{"compound": "Pb₂BeSi₂O₇", "space_group": "P4₂/mnm, No. 136", "method": "DFT-r2SCAN", "theoretical density [g/cm³]": 6.29, "energy relative to competing phases [meV/atom]": 45, "cohesive energy of the solid [eV/atom]": 5.65}
{"compound": "GaAl₃As₄", "space_group": "P4̄3m, No. 215", "system": "+3% equibiaxial strain in (001)", "method": "DFT-r2SCAN", "theoretical density [g/cm³]": 3.972, "mean distance to the closest neighbouring atom [Å]": 2.482, "shortest bond length from Ga to its first coordination sphere [Å]": 2.490, "d_max from Ga to its first coordination shell [Å]": 2.490, "strain component in the direction normal to (001) [%]": -2.869}
{"compound": "Cr₂NiIn", "space_group": "F4̄3m, No. 216", "method": "DFT-r2SCAN", "theoretical density [g/cm³]": 7.72, "energy relative to competing phases [meV/atom]": 206, "cohesive energy of the solid [eV/atom]": 3.41, "Fermi-level density of states [per eV per atom]": 0.58}
{"compound": "K2NiF4-type dicalcium silicate", "method": "DFT-r2SCAN", "theoretical density [g/cm³]": 3.86, "energy relative to competing phases [meV/atom]": 153, "cohesive energy of the solid [eV/atom]": 6.06, "experiment": "Ca2SiO4 (larnite (β), P21/c): density = 3.28 g/cm³ (measured specific gravity)"}
{"compound": "amorphous Zr50N40Ta10", "method": "DFT-r2SCAN", "remark": "a learned potential made the glass; some cells are partly ordered", "mass per unit volume [g/cm³]": 7.60}
{"compound": "Sr₂SbCl", "space_group": "I4₁/amd, No. 141", "method": "DFT-r2SCAN", "theoretical density [g/cm³]": 3.97, "energy relative to competing phases [meV/atom]": 55, "cohesive energy of the solid [eV/atom]": 3.71}
{"compound": "Mg₂RhAg", "space_group": "P4/mmm, No. 123", "method": "DFT-r2SCAN", "theoretical density [g/cm³]": 6.61, "energy relative to competing phases [meV/atom]": -2, "cohesive energy of the solid [eV/atom]": 3.32, "Fermi-level density of states [per eV per atom]": 0.30}
{"compound": "Sr₂Pt₄Ga₃Ge", "space_group": "P4̄m2, No. 115", "method": "DFT-r2SCAN", "remark": "elastically unstable", "theoretical density [g/cm³]": 10.4}
{"compound": "HfW6O12", "space_group": "R-3", "method": "DFT-r2SCAN", "theoretical density [g/cm³]": 10.37, "energy relative to competing phases [meV/atom]": 126, "cohesive energy of the solid [eV/atom]": 6.78}
{"compound": "a-Ge₂₃Si₂₉Se₂₄S₂₄ (at.%)", "method": "r2SCAN+rVV10", "remark": "a learned potential made the glass", "mass per unit volume [g/cm³]": 3.30}
{"compound": "a-ZnO–ZrO₂ (80 mol% ZnO, 20 mol% ZrO₂)", "method": "r2SCAN+rVV10", "remark": "a learned potential made the glass", "density (d) [g/cm³]": 5.494, "Young's modulus of elasticity [GPa]": 95.065, "cation coordination number (mean)": 4.541, "average bond length d_avg [Å]": 2.019, "energy of formation [eV/atom]": -2.090}
{"compound": "a-Al₂O₃–Nb₂O₅–TiO₂ (43.5 mol% Al₂O₃, 30.4 mol% Nb₂O₅, 26.1 mol% TiO₂)", "method": "r2SCAN+rVV10", "remark": "a learned potential made the glass", "mass per unit volume [g/cm³]": 3.95}